DFT results

Task: estimate the HSE06+D3 result for triclinic C6H6AlIO2 (P-1, No. 2) (pressurized to 0.5 GPa).
Answer: first-shell Al bond distance (max.) 1.713 Å and volume change -4.321 %

Task: estimate the HSE result for CaIrO3-type Al2O3 (pressurized to 1.5 GPa).
Answer: first-shell Al bond distance (max.) 2.032 Å and volume change -0.703 %